{"formula": "Hf₃Pt₁₂Ga", "sg": "P4/mmm", "xc": "r²SCAN", "unit cell volume (16 atoms) [Å³]": 252.8}
{"formula": "MgCu2-type HfMo₂", "xc": "r2SCAN-L", "unit cell volume [Å³]": 432.4, "number of atoms in the cell": 24}
{"formula": "PtCuAl₄", "sg": "I422", "xc": "SevenNet-l3i5 (machine-learned potential)", "unit cell volume (12 atoms) [Å³]": 186.2, "volume per atom [Å³]": 15.52}
{"formula": "Ga₂Al₄O₉", "sg": "P3̄c1", "xc": "HSE", "unit cell volume [Å³]": 265.5, "number of formula units Z": 2}